Computed values

## HfCr2N (Cmmm)
DFT-PBEsol results
cell volume V: 96.16 Å³
number of formula units Z: 2